When Al$_3$Au$_2$PtZr$_2$Hf (Amm2) is calculated with HSE, the bulk modulus is 155 GPa. When nickel dioxide (P6$_3$mc) (under biaxial strain of +1.5% in the (0001) plane, other dimensions fixed) is calculated with LDA, the calculated minimum vertical band gap is 1.113 eV.